Simulation summary

Mn₄YLaSi₄ (P4/mmm); r2SCAN; magnetic moment: 0.00 μB/formula unit
MoHgLiO₄ (P-1); PBEsol; net magnetisation per formula unit: 0.00 μ_B
FeB2 (Pmmn); r2SCAN; net magnetisation per formula unit: 0.00 μ_B
Ga₃PtFe₂U₃ (P-6); LDA (remark: another spin order may be lower); total magnetic moment per formula unit: 1.92 μB
TlCe₃ (Pm-3m); r2SCAN; total magnetic moment per formula unit: 4.85 μB
AgNi₂Co₃ (P-6m2); r2SCAN (remark: another spin order may be lower); magnetic moment: 6.80 μB/formula unit
Ni₃PtFe₃Mn (P-4m2); LDA; total spin moment: 0.15 μB per formula unit
GaCdON (Pca2₁); r2SCAN; total spin moment: 0.00 μB/formula unit
Ga₂CoSSe₃ (P1); mBJ (remark: not the ground state); net moment: 3.00 μB/formula unit
Tl₄TmNa₃ (Im-3m); r2SCAN (remark: 4f moments left out); magnetic moment per formula unit: 0.00 μB
AgI (Fm-3m); HSE06+D3; magnetic moment: 0.00 μB/formula unit
AlRe₂Mg (P4mm); PBEsol; net moment: 0.00 μB/formula unit
Nb₂AgLaO₇ (I-4m2); r2SCAN; net magnetisation per formula unit: 0.00 μ_B
Ga₂ScN₃ (Cmc2₁); r2SCAN; total magnetization: 0.00 μB per formula unit
LiN (P4/mbm); r2SCAN; magnetic moment: 0.00 μB per formula unit
Ca₃BaSiN₄ (I4₁/a); HSE06; net magnetisation per formula unit: 0.00 μ_B
1T-Sc₂CCl₂; r2SCAN+rVV10; net moment: 0.00 μB/formula unit
PbSiF6 (R-3); r2SCAN; magnetic moment: 0.00 μB/formula unit
GaPbNi₄Mn₂ (R-3m); PBEsol (remark: another spin order may be lower); total spin moment per formula unit: 8.11 μB
PdMn (R-3m); PBE (remark: not the ground state); magnetic moment: 4.22 μB per formula unit
Mn3Co7Ni2Ge4 (R-3m); r2SCAN; net magnetisation per formula unit: 20.25 μ_B
CuCaO₃ (Pm-3m); r2SCAN (remark: the magnetic order is undecided); magnetic moment per formula unit: 0.24 μB
La3ZnN2 (P63/mmc); r2SCAN; magnetic moment: 0.00 μB/formula unit
Na2CoS2O6 (C2/m); r2SCAN; magnetic moment: 0.00 μB/formula unit
PtCs₂Se₂ (Immm); r2SCAN+rVV10; total spin moment per formula unit: 0.00 μB
Ga₃CaNaP₄ (P222₁); r2SCAN; magnetic moment: 0.00 μB per formula unit
CaHBO₃ (P2₁); HSE06; total magnetic moment: 0.00 μB/formula unit
W₂Ti₃C₄N (P6₃mc); r2SCAN; magnetic moment: 0.00 μB per formula unit
IrY₂Ge₆ (Amm2); r2SCAN; magnetic moment: 0.00 μB/formula unit
Pt₂Mg (Fd-3m); r2SCAN; total spin moment: 0.00 μB per formula unit
Ni5In2Si6O20 (P-1); r2SCAN+U (remark: the magnetic order is undecided); net magnetisation per formula unit: 2.00 μ_B
dibarium silicide (Ba₂Si) (Pnma); HSE06; magnetic moment: 0.00 μB/formula unit